Computed values

At the DFT (r2SCAN) level, Y3Ni4Sn2Si2 [Immm, No. 71] shows an elastic stiffness constant C11 of 198 GPa, an elastic stiffness constant C12 of 75.2 GPa, an elastic stiffness constant C13 of 82.5 GPa, an elastic stiffness constant C22 of 186 GPa, an elastic stiffness constant C23 of 66.7 GPa and an elastic stiffness constant C33 of 183 GPa. At the DFT (r2SCAN) level, CsPbPO4 [Pnma, No. 62] shows an elastic stiffness constant C11 of 56.4 GPa, an elastic stiffness constant C12 of 22.8 GPa, an elastic stiffness constant C13 of 24.5 GPa, an elastic stiffness constant C22 of 70.7 GPa, an elastic stiffness constant C23 of 21.3 GPa and an elastic stiffness constant C33 of 24.0 GPa. At the PET-MAD-S 1.6 (machine-learned potential) level, MgSiPAs [I212121] shows an incompressibility of 66 GPa. According to r2SCAN with HSE06 band edges, a substitutional Ce impurity at the Sr site in Sr3InRhO6 [R-3c, No. 167] (in the growth limit that most favours this defect) (remark: further charges may be stable) has a defect formation energy of the +2 charge state for E_F at the valence band edge of -1.22 eV, a defect formation energy of the +1 charge state for E_F at the valence band edge of 0.10 eV and a defect formation energy of the 0 charge state for E_F at the valence band edge of 2.90 eV. According to r2SCAN+rVV10, a neutral Ba vacancy in hexagonal BaZrSe3 [P63/mmc] (Ba-rich) (remark: Another defect let the crystal relax to a form that is 21 meV per atom lower, so the crystal is unstable at 0 K, and these numbers are for the undistorted form) has a formation energy E_f of 6.59 eV. According to hybrid DFT (HSE06), Y3Ni2CuAl3 (10-10) [P-62m, No. 189] (12.1 Å thick film) has a calculated electronic band gap of 0.00 eV. At the r2SCAN+rVV10 with HSE06 band edges level, the tetragonal Sr4As2O(001)/cubic Si(111) interface, lattice match 2 shows a valence band step from Si to Sr4As2O of -0.870 eV and a conduction band step from Si to Sr4As2O of -0.238 eV. According to r2SCAN + spin-orbit coupling, holes in Sr3SeS2 [Immm] has a max. power factor/τ (T = 300 K) of 6.7 ×10¹⁰ W/(m K² s), a max. power factor/τ (T = 600 K) of 24 ×10¹⁰ W/(m K² s) and a max. power factor/τ (T = 900 K) of 44 ×10¹⁰ W/(m K² s). According to hybrid DFT (HSE06), the neutral W self-interstitial in W2SSe3 [P3m1, No. 156] (48-atom supercell, referenced to the pure elements) (remark: doubtful: it includes the strain energy of another functional's geometry) has a formation energy E_f of 5.91 eV. At the hybrid DFT (HSE06) level, a substitutional Nb impurity at the Zr site complexed with the O self-interstitial in monoclinic zirconium(IV) oxide [P2_1/c, No. 14] (remark: Nb_Zr–O_i(+1) is lower with its parts further apart) shows an E(2+/1+) - E_VBM of 1.01 eV, an E_CBM - E(2+/1+) of 4.20 eV, an E(1+/1−) - E_VBM of 2.13 eV and an E_CBM - E(1+/1−) of 3.08 eV. At the r2SCAN+rVV10 level, Au3TiTe4 [P-43m, No. 215] shows a nearest-neighbour Au–Te distance of 2.69 Å and a nearest-neighbour Ti–Te distance of 2.75 Å. According to r2SCAN+rVV10, Cs3Ce3PuSe8 [R-3m, No. 166] has a magnetization of 0.15 T and a spin polarization at E_F of 100 %. According to DFT (r2SCAN), YSnF7 [P2_1/c, No. 14] has an electron effective mass at 4° from c* of 0.76 m_0, an electron mass parallel to the b-axis of 0.87 m_0 and an effective electron mass at 4° to the a direction of 0.94 m_0. According to DFT (r2SCAN), the (101) surface of SrPd2P2 [I4/mmm] (ending in P over Pd) has an E_vac − E_F of 4.64 eV. At the DFT (r2SCAN) level, Hf4GaC2 (130) [Cmcm, No. 63] shows an E_vac − E_F of 3.93 eV. According to DFT (r2SCAN), a neutral missing Au atom (site 3 of 3) in Pd3Au2Al [C2/m, No. 12] (36-atom supercell) has a DOS near E_F (about ±0.4 eV) of 0.283 states/eV per atom.